Calculations on BaSnTeO6 in P-6c2 (on the lattice of BaGeTeO6) with GW (G₀W₀@HSE06) yield a calculated Eg of 6.43 eV.

With r2SCAN shifted to the HSE06 gap, we obtain for Li2B3O4F3 in P212121 a refractive index along the a axis at 589 nm of 1.40, a refractive index for 589 nm light polarised parallel to the b-axis of 1.44 and a refractive index at 589 nm for light polarized along c of 1.44.